- Pb6S5Se (C2/m): GGA-PBEsol unit cell volume 627.7 Å³, number of formula units Z 2
- tetragonal Nb₂SrBaO₆ (P4/mmm): GGA-PBEsol unit cell volume (10 atoms) 132.3 Å³, volume per atom 13.23 Å³
- monoclinic Sc₆GeTe₃Se₂ (C2/m): r²SCAN volume of the conventional unit cell (Z = 2) 552.7 Å³, volume per atom 23.03 Å³
- tetragonal TaBiCa₂O₆ (P4/mmm): r²SCAN volume of the unit cell 149.2 Å³, number of atoms in the cell 10
- tetragonal Hg₂SeTe (P4̄m2): GGA-PBEsol volume of the conventional unit cell 127.0 Å³, number of formula units Z 1
- hexagonal Fe₂Ge: HSE12 (remark: doubtful) cell volume V (Z = 2) 82.52 Å³
- hexagonal Ta₉Ir₂S₆ (P6̄2m): r²SCAN unit cell volume 319.4 Å³, number of formula units Z 1
- trigonal TlAg₂RbSe₂ (P3̄m1): PET-OMat-S (machine-learned potential) volume of the conventional unit cell (6 atoms) 174.3 Å³, volume per atom 29.05 Å³